DFT results

[DFT (r2SCAN)] NbTaGe (space group #62): states at the Fermi level = 0.34 per eV per atom
[DFT (r2SCAN)] La2Pd3Al (space group P63/mmc): states at the Fermi level = 0.88 per eV per atom
[DFT (r2SCAN)] GaMnTa (space group #74): states at the Fermi level = 0.31 per eV per atom
[DFT (r2SCAN)] ZnAuSb2 (space group #8): states at the Fermi level = 0.36 per eV per atom
[DFT (r2SCAN)] CdNi4Tm (space group #216): states at the Fermi level = 0.66 per eV per atom
[DFT (r2SCAN)] Al2TiMg (space group #123): states at the Fermi level = 0.26 per eV per atom
[DFT (r2SCAN)] SnMg2SrGe (space group #107): states at the Fermi level = 0.24 per eV per atom
[DFT (r2SCAN)] YAu3Al3 (space group P21/m): states at the Fermi level = 0.36 per eV per atom
[DFT (r2SCAN)] AlCo4Sc5 (space group #123): states at the Fermi level = 0.43 per eV per atom
[DFT (r2SCAN)] TiV2Co (space group Immm): states at the Fermi level = 0.89 per eV per atom
[DFT (r2SCAN)] Ru5Nb2SiB2 (space group #127): states at the Fermi level = 0.33 per eV per atom
[DFT (r2SCAN)] AuNa3Ge4 (space group #59): states at the Fermi level = 0.056 per eV per atom
[DFT (r2SCAN)] Ag4MgSb (space group #12): states at the Fermi level = 0.25 per eV per atom
[DFT (r2SCAN)] AlV8Ta3 (space group #156): states at the Fermi level = 1.07 per eV per atom
[DFT (r2SCAN)] SrSeF (space group #71): states at the Fermi level = 0.074 per eV per atom
[DFT (r2SCAN)] GaZn2NiSr (space group #123): states at the Fermi level = 0.59 per eV per atom
[DFT (r2SCAN)] Nb2ZrN (space group #129): states at the Fermi level = 0.52 per eV per atom
[DFT (r2SCAN)] Au5CuSi (space group #123): states at the Fermi level = 0.29 per eV per atom
[DFT (r2SCAN)] RuV2N (space group #160): states at the Fermi level = 0.52 per eV per atom
[DFT (r2SCAN)] Ni5ScB2 (space group #71): states at the Fermi level = 0.57 per eV per atom
[DFT (r2SCAN)] Ga5Co3Mg2 (space group #15): states at the Fermi level = 0.37 per eV per atom
[DFT (r2SCAN)] Pt5Mg4Sc (space group #123): states at the Fermi level = 0.27 per eV per atom
[DFT (r2SCAN)] Al2Pt2CoFeTi2 (space group #115): states at the Fermi level = 0.36 per eV per atom
[DFT (r2SCAN)] Ru3MnHf4 (space group #47): states at the Fermi level = 0.31 per eV per atom